r2SCAN+U+rVV10 gives CsCaMnCl6 (cesium calcium manganese chloride) (C2) a saturation magnetisation μ_0M_s of 0.16 T.
r2SCAN gives the La-Y-Mg compound LaY5Mg6 (Cmmm) a saturation magnetisation μ_0M_s of 0.006 T and a spin polarization at EF of -1 %.
r2SCAN gives the Mn-Co-Ru compound Mn6Co5Ru (Immm) a saturation magnetisation μ_0M_s of 1.92 T and a spin polarization at EF of 83 %.
r2SCAN+rVV10 gives C6H8CuN10O2 (P21/c) a saturation magnetisation μ_0M_s of 0.047 T.
r2SCAN gives the W-Cr compound W3Cr (Fm-3m) a saturation magnetisation μ_0M_s of 0.046 T and a spin polarization at EF of -23 %.
r2SCAN+U gives TlV(SO4)2 (R-3) a saturation magnetisation μ_0M_s of 0.14 T.
r2SCAN gives Ni2Pd6Cu (Fmmm) a saturation magnetisation μ_0M_s of 0.34 T.
r2SCAN+rVV10 gives Sr2PaCl8 (strontium protactinium chloride) (C2/m) a saturation magnetisation μ_0M_s of 0.036 T.
r2SCAN predicts that the Co-Ir compound Co2Ir (Cm) has a saturation magnetisation μ_0M_s of 1.38 T and a spin polarization at EF of -46 %.
r2SCAN gives Eu3Si2S8 (R-3c) a saturation magnetisation μ_0M_s of 0.72 T and a spin polarization at EF of 100 %.
r2SCAN+U gives V3O5 (vanadium oxide) (P-1) a saturation magnetisation μ_0M_s of 0.71 T.
r2SCAN+U gives NaPb2PuO6 (sodium lead plutonium oxide) (R3) a saturation magnetisation μ_0M_s of 0.077 T.